DFT results

At the PBEsol level, hexagonal ScCu<sub>2</sub>Al<sub>3</sub> (No. 191) shows a cell volume of 92.65 Å³ and a number of formula units Z of 1.
At the r2SCAN+rVV10 level, orthorhombic HfTi<sub>2</sub>O<sub>6</sub> (No. 70) shows a cell volume of 876.2 Å³ and a number of atoms in the cell of 72.
According to r2SCAN+rVV10, hexagonal BaThN<sub>2</sub> (No. 194) has a cell volume of 155.5 Å³, a number of formula units Z of 2 and a volume per atom of 19.44 Å³.
According to HSE06, tetragonal ScCo<sub>2</sub>Sn (No. 123) has a cell volume (4 atoms) of 61.51 Å³ and a volume per atom of 15.38 Å³.
According to r2SCAN, orthorhombic Co<sub>2</sub>Al<sub>2</sub>PbSi (No. 74) has a cell volume of 370.8 Å³ and a number of atoms in the cell of 24.
According to r2SCAN, AgMoO2(AsO4) (Pbca) has a cell volume (72 atoms) of 1011 Å³.
According to PBEsol, MgK2ZnH6 (Fm-3m) has a cell volume of 468.3 Å³ and a number of formula units Z of 4.
At the revPBE level, monoclinic potassium lutetium tungstate shows a cell volume of 663.8 Å³ and a number of formula units Z of 4.
At the r2SCAN level, hexagonal Sr<sub>3</sub>PdIn<sub>3</sub>Ge<sub>2</sub> (No. 189) shows a cell volume of 230.1 Å³ and a number of formula units Z of 1.
According to r2SCAN, monoclinic CaZnHf<sub>2</sub>N<sub>4</sub> (No. 12) has a cell volume of 203.7 Å³ and a number of formula units Z of 2.
According to PET-OMat-S (machine-learned potential), rhombohedral lead titanate (PbTiO<sub>3</sub>) (No. 160) has a cell volume (hexagonal axes) of 194.2 Å³ and a number of atoms in the cell of 15.
At the r2SCAN+SOC level, orthorhombic Nb<sub>4</sub>CN<sub>3</sub> (No. 38) shows a cell volume of 176.0 Å³, a number of formula units Z of 2 and a volume per atom of 11.00 Å³.
According to r2SCAN, cubic Ni<sub>4</sub>BeSi<sub>7</sub> (No. 215) has a cell volume (Z = 1) of 150.7 Å³.
At the PET-OMat-S (machine-learned potential) level, MoPd2Au2 (P-3m1) shows a cell volume of 82.12 Å³, a number of formula units Z of 1 and a volume per atom of 16.42 Å³.
According to r2SCAN, hexagonal W<sub>3</sub>IrC<sub>2</sub> (No. 187) has a cell volume (Z = 1) of 71.94 Å³ and a volume per atom of 11.99 Å³.
At the r2SCAN level, In3GaTe4 (I-42m) shows a cell volume of 515.0 Å³ and a number of formula units Z of 2.
At the r2SCAN level, trigonal Ta<sub>2</sub>MoRu<sub>8</sub>Ni (No. 156) shows a cell volume (12 atoms) of 175.1 Å³.
At the vdW-DF3-opt1 level, rhombohedral Ba<sub>2</sub>AgAs (No. 166) shows a cell volume (hexagonal axes) of 457.0 Å³ and a number of atoms in the cell of 12.
At the PBEsol level, cubic Rb<sub>2</sub>CaMgF<sub>6</sub> (No. 225) shows a cell volume (40 atoms) of 609.0 Å³ and a volume per atom of 15.23 Å³.
At the PBE level, cubic antimony (Sb) (No. 225) shows a cell volume of 109.8 Å³, a number of atoms in the cell of 4 and a volume per atom of 27.46 Å³.
At the r2SCAN level, KAlGe (P4/nmm) shows a cell volume of 152.5 Å³ and a number of atoms in the cell of 6.
According to r2SCAN+D3(BJ)-ATM, rhombohedral gallium(II) sulfide (GaS) (No. 166) has a cell volume (hexagonal axes) of 260.9 Å³ and a number of formula units Z of 6.
At the LAK level, β-germanium nitride shows a cell volume (14 atoms) of 175.7 Å³.
At the HSE06 level, tetragonal InGaAs<sub>2</sub> (No. 123) shows a cell volume of 84.27 Å³, a number of atoms in the cell of 4 and a volume per atom of 21.07 Å³.